First-principles data

formula & symmetry & case & method & calculated smallest direct gap [eV] & lab value \\
\hline
Mo$_{2}$S$_{2}$Se$_{4}$W & Cm & - & HSE06+D3(BJ) & 1.881 & - \\
H & P6$_{3}$/mmc & - & sX-LDA & 8.824 & H2 (solid, P63/mmc): band gap 15.0 eV (solid molecular hydrogen) \\
Cl$_{2}$Hf & Fmm2 & keeping the TiCl$_{2}$ lattice & r2SCANh+SOC & 2.253 & - \\
CdPb$_{3}$Te$_{4}$ & R-3m & - & DFT-PBEsol & 0.665 & - \\
SiGe & P-6m2 & +1% biaxial strain in the (0001) plane & PBE0-1/3 & 2.112 & - \\
CsZnInP2 & C2/m & (010) surface, 4.2 Å film & BEEF-vdW & 1.303 & - \\
HgMgTe$_{2}$ & R3m & - & revM06 & 2.510 & - \\
Ge$_{3}$O$_{8}$Zr & P-42m & keeping the Hf$_{3}$ZrO$_{8}$ lattice & M06-SX & 1.835 & - \\